crystal & space group & system & theory & remark & result & measured \\
\hline
CaMg2Ir & Cmcm & - & HSE12s & - & electronic density of states near the Fermi level (within about 0.2 eV) 0.361 states/eV per atom & - \\
BaPt2S4 & P21/m & electrons & HSE06+SOC & - & Seebeck coefficient S at T = 300 K and doping concentration 1e+18 cm⁻³ -557 μV K⁻¹; Seebeck coefficient S at T = 300 K and doping concentration 1e+19 cm⁻³ -359 μV K⁻¹; Seebeck coefficient S at T = 300 K and doping concentration 1e+20 cm⁻³ -166 μV K⁻¹; Seebeck coefficient S at T = 300 K and doping concentration 1e+21 cm⁻³ -31 μV K⁻¹ & - \\
MnNi5Al4 & P4/mmm & - & r²SCAN & - & bandwidth of hyperbolic dispersion 0.00 eV; mean ε2 over 800–2500 nm (interband only, no Drude term) 19 & - \\
orthorhombic W-Mo-Rh-Ru compound WMoRhRu & #47 & - & GGA-PBEsol & - & Poisson's ratio ν$_H$ in the Hill approximation 0.293; longitudinal acoustic velocity (polycrystalline average) 6.070 km s⁻¹; transverse elastic wave velocity in the polycrystal 3.283 km s⁻¹; Debye temperature (elastic) 448.5 K & - \\
orthorhombic Ag-Au-Bi compound Ag$_2$AuBi & #63 & - & r²SCAN & - & DOS(E$_F$) (with SOC) 0.26 per eV per atom & - \\
triclinic manganese selenide Mn$_3$Se$_4$ & #2 & - & r²SCAN & - & elastic tensor component C$_{44}$ 30.6 GPa; elastic tensor component C$_{55}$ 20.0 GPa; elastic tensor component C$_{66}$ 27.5 GPa; elastic tensor component C$_{14}$ -3.1 GPa; elastic tensor component C$_{15}$ 12.3 GPa; elastic tensor component C$_{16}$ -12.7 GPa & - \\
AlN (aluminium nitride) & - & zinc replacing aluminum & the study of a defect (r²SCAN, against HSE06's band edges, with one trapped carrier's self-interaction removed) & - & defect formation energy E$_f$ (E$_F$ at midgap, most favorable chemical potentials) 1.13 eV & - \\
amorphous In52Zn36Sn12 oxide & - & - & r²SCAN with HSE06's shift & a learned potential made the glass & real part of the refractive index at 633 nm 2.136 & - \\
monoclinic bismuth indium aluminum sulfide BiInAl$_2$S$_6$ & #15 & holes & r²SCAN+SOC & - & (S²σ/τ)_max at T = 300 K 4.5 ×10¹⁰ W/(m K² s); (S²σ/τ)_max at T = 600 K 10 ×10¹⁰ W/(m K² s); (S²σ/τ)_max at T = 900 K 14 ×10¹⁰ W/(m K² s) & - \\
MnIrPtGa & I-4m2 & - & r²SCAN & - & imaginary part of the interband dielectric function at 3 eV 17; imaginary part of the interband dielectric function at 5 eV 8.2 & - \\
monoclinic manganese aluminum cadmium silicide Mn$_3$Al$_8$CdSi & #8 & far pair & GGA-PBEsol & doubtful: the cells may be in different spin or electronic states, so their differences needn't come from the stated change & pair binding energy (negative = bound) 0.276 eV & - \\
Ca2Sn2SeS3 & I4/mmm & - & GGA-PBEsol & - & mean atomic volume 23.9 Å3/atom & - \\
orthorhombic MgLi$_2$GeS$_4$ & #31 & - & r²SCAN & - & mean atoms-in-molecules (AIM) charge on Li 0.89 e; mean atoms-in-molecules (AIM) charge on Mg 1.68 e; mean atoms-in-molecules (AIM) charge on Ge 1.48 e; mean atoms-in-molecules (AIM) charge on S -1.23 e & - \\
orthorhombic zirconium aluminum nitride Zr$_3$AlN & #63 & -0.8% biaxial strain in the (010) plane & GGA-PBEsol & - & mean atomic volume 16.9 Å3/atom & - \\
lonsdaleite elemental silicon & - & - & r²SCAN & - & high-frequency dielectric constant 11.7; ionic contribution to the dielectric constant 0.00; refractive index n 3.42; Δn 0.134; reflectivity below the band gap 0.300; electronic polarizability 3.76 Å³ per formula unit & Si (Fd-3m): refractive index 3.42 (mid-infrared); Si (phase not stated): electronic permittivity 12 (optical dielectric constant) \\
monoclinic mercury cadmium oxide HgCd$_4$O$_5$ & #12 & - & r²SCAN+SOC & The undoped crystal's own electrons and holes change the coefficient by 10 μV/K or more up to 10²¹ per cm³ at 300 K, up to 10²¹ at 600 K and up to 10²¹ at 900 K, and the second set's often at heavier doping and lower temperature too. Those values hang on the overlap, and on giving electrons and holes the same relaxation time. r2SCAN can close a real gap & intrinsic Seebeck coefficient at 300 K with DOS scattering -80 μV K⁻¹; intrinsic Seebeck coefficient at 600 K with DOS scattering -39 μV K⁻¹; intrinsic Seebeck coefficient at 900 K with DOS scattering -31 μV K⁻¹ & - \\
Sn2Si & P21/c & - & r²SCAN & - & volumetric mass density 4.84 g/cc; energy relative to the most stable decomposition products 40 meV/atom; cohesive energy (E$_{coh}$) 3.69 eV/atom; density of states at the Fermi level 0.00 per eV per atom & - \\
monoclinic SiSe$_2$ (silicon(IV) selenide) & #14 & at 300 K & r²SCAN+rVV10 & - & lattice thermal conductivity (k$_L$) 1.2 W/m·K; isotope-pure lattice thermal conductivity (LTC) 1.2 W/m·K; phonon thermal conductivity κ$_{ph}$ in grains of size 100 nm 0.99 W/m·K; lattice component of thermal diffusivity 0.89 mm²/s; isochoric heat capacity Cv 1.35 MJ/(m³ K); anharmonic phonon line width in % of frequency (heat-capacity-weighted average) 1.2 & - \\
tetragonal Cu-Zn-In compound Cu$_2$ZnIn & #123 & - & r²SCAN & - & imaginary part of the interband dielectric function at 0.5 eV 11; imaginary part of the interband dielectric function at 0.75 eV 5.7; imaginary part of the interband dielectric function at 1 eV 5.9; imaginary part of the interband dielectric function at 1.25 eV 18; imaginary part of the interband dielectric function at 1.5 eV 38; imaginary part of the interband dielectric function at 2 eV 33 & - \\
Co5Si & Cmmm & - & vdW-DF-cx & - & net magnetization 0.87 μB/atom & - \\
monoclinic thallium cerium sulfide Tl$_2$CeS$_3$ & #12 & - & r²SCAN+rVV10 & - & bulk modulus B$_0$ 41 GPa & - \\
GaCrTe3 & Pnma & - & r²SCAN+rVV10 & - & bulk modulus B$_0$ 28 GPa & - \\
trigonal GaNi$_{11}$Ge$_6$O$_{24}$ & #164 & - & r²SCAN & the magnetic order is undecided & net magnetization 0.51 μB/atom & - \\
TlZn(SO4)Cl & P21/c & - & r²SCAN & - & per-axis rms displacement of Tl atoms from equilibrium at 298 K 0.192 Å; per-axis rms displacement of Zn atoms from equilibrium at 298 K 0.136 Å; per-axis rms displacement of S atoms from equilibrium at 298 K 0.125 Å; per-axis rms displacement of Cl atoms from equilibrium at 298 K 0.169 Å; per-axis rms displacement of O atoms from equilibrium at 298 K 0.173 Å & - \\